| Compound | Symmetry | Case | Functional | Remark | Result |
|---|---|---|---|---|---|
| BiNi2O10Sr5 | I4/mmm, no. 139 | - | r²SCAN+U | - | formation energy per atom -2.21 eV atom⁻¹ |
| Ba4Bi2O9 | P-1, no. 2 | CB electrons | HSE06 with spin–orbit coupling | - | maximum power factor divided by relaxation time at room temperature 3.5 ×10¹⁰ W/(m K² s); maximum power factor divided by relaxation time at 600 K 8.5 ×10¹⁰ W/(m K² s); maximum power factor divided by relaxation time at 900 K 12 ×10¹⁰ W/(m K² s) |
| Br3H3NSc | P-1, no. 2 | (010)-oriented surface, outermost layer Br, subsurface Br | r²SCAN+rVV10 | - | mean of the two principal surface stresses (tension positive) 0.2 N/m |
| Hf22.5Lu10.5Ti2.1O64.9 glass | - | - | r²SCAN+rVV10 | a learned potential made the glass; this method failed its lab check; its conductivities tend to be low | Allen–Feldman thermal conductivity κ_AF at room temperature 0.798 W/mK; α(300 K) 0.320 mm²/s |
| As3Au4PSr4 | Imm2, no. 44 | - | PBE0 | - | calculated VBM–CBM gap 1.30 eV |
| Cl8HgReTl2 | P-1, no. 2 | - | r²SCAN+rVV10 | - | magnitude of m_s(Re) with SOC 1.74 μB |
| AlGeP | P3m1, no. 156 | 600 K | r2SCAN | - | frequency below which phonons contribute 50% of κ_L in 100 nm grains 113 cm⁻¹; frequency below which phonons contribute 90% of κ_L in 100 nm grains 218 cm⁻¹ |
| Ba3Bi4 | P213, no. 198 | - | HSE06 | - | calculated lowest direct bandgap 0.97 eV |